DFT results

Formula & Space group & Method & Remark & Result \\
\hline
tetragonal Sr$_3$TiO$_5$ & P4/mmm & DFT-r2SCAN & - & total spin moment per formula unit 0.00 μB \\
hexagonal CuNi & P-6m2 & DFT-PBEsol & doubtful & net moment per formula unit 0.10 μB \\
MgFe3Cr8O16 & P-4m2 & PBE+U & other calculations of this phase find no net moment & net magnetic moment 12.01 μB per formula unit \\
orthorhombic CoRhGe$_2$ & Pmn2$_1$ & DFT-r2SCAN & - & magnetic moment 0.00 μB per formula unit \\
monoclinic Sr$_3$RuO$_6$ & P2$_1$/c & DFT-r2SCAN & the magnetic order is undecided & net moment 2.0 μB/formula unit \\
cubic Ga$_{26}$AlN$_{27}$ & Fm-3m & r²SCANh & - & magnetic moment 0.00 μB/formula unit \\
rhombohedral CoPt$_3$ & R-3m & DFT-PBEsol & - & total spin moment per formula unit 2.81 μB \\
orthorhombic CsGeBr$_2$Cl & Cmcm & r²SCAN+rVV10 & - & magnetic moment 0.00 μB/formula unit \\